formula	symmetry	system	method	result
NaGe2N3	Cmc21	-	r2SCAN	vibrational entropy (50 K) 3.6 J/(mol K); vibrational entropy (100 K) 21.0 J/(mol K); vibrational entropy (200 K) 63.6 J/(mol K); vibrational entropy (298 K) 101.4 J/(mol K); vibrational entropy (600 K) 187.2 J/(mol K); vibrational entropy (1000 K) 258.6 J/(mol K)
Rh2AlIn	Fm-3m	1 + 1 superlattice	PBEsol+DMFT	electronic heat capacity coefficient γ 5.044 mJ/(mol K²)